First-principles data

compound  symmetry  theory  result
MgSc2S4 thiospinel  -  r2SCAN meta-GGA  Mg phonon band center 248 1/cm; Sc phonon band center 210 1/cm; S phonon band center 240 1/cm
MgAl2Se4  R-3m  BEEF-vdW  E_f -1.0 eV/atom